DFT results

We ran r2SCAN+rVV10 on K2NiF4-type calcium orthogermanate and found that its unit cell volume (Z = 2) is 161.6 Å³.
We ran r2SCAN on ZrReB [P6̄2m, hexagonal] and found that its unit cell volume is 123.8 Å³ and its number of formula units Z is 3.
When ordered In₀.₅Ga₀.₅N [P4̄m2, tetragonal] is calculated with PBE, the unit cell volume is 55.26 Å³ and the number of atoms in the cell is 4.
When LiZr₆TiB₁₆ [P6/mmm, hexagonal] is calculated with r2SCAN, the unit cell volume is 239.0 Å³ and the number of atoms in the cell is 24.
We ran r2SCAN on AlPO4 [P21] and found that its unit cell volume is 183.7 Å³, its number of formula units Z is 2 and its volume per atom is 15.31 Å³.
We ran r2SCAN on PtAg₃Cu₄ [Pmm2, orthorhombic] and found that its unit cell volume (Z = 1) is 113.5 Å³.
When Co₃Ni₂ [P4₁32, cubic] is calculated with r2SCAN, the unit cell volume is 217.4 Å³, the number of atoms in the cell is 20 and the volume per atom is 10.87 Å³.
When In3Al2P2As3 [Cm] is calculated with MACE-MPA-0 (machine-learned potential), the unit cell volume is 514.5 Å³ and the number of formula units Z is 2.